{"compound": "ZnAu2I4", "space_group": "I-42m", "method": "r2SCAN+rVV10", "electron density of states mass [m_e]": 0.19, "effective density of conduction states at 300 K [per cm³]": 2.2e+18, "distance to the next conduction band [eV]": 1.52, "hole mass [m_e]": 0.79, "hole density of states mass [m_e]": 1.3, "effective density of valence states at 300 K [per cm³]": 3.8e+19}
{"compound": "In6IBr5", "space_group": "C2/m", "method": "r2SCAN+rVV10", "electron effective mass [m_e]": 0.26}
{"compound": "Sr3Ga2As4", "space_group": "C2/c", "system": "at 600 K", "method": "r2SCAN+rVV10", "lattice thermal conductivity within one 100 nm grain (a) [W/(m K)]": 0.79, "lattice thermal conductivity within one 100 nm grain (b) [W/(m K)]": 0.96, "lattice thermal conductivity within one 100 nm grain (c) [W/(m K)]": 0.73}
{"compound": "In5AsSb4", "space_group": "Cmmm", "method": "PET-OMAD-S (machine-learned potential)", "volume [Å³/atom]": 26.2}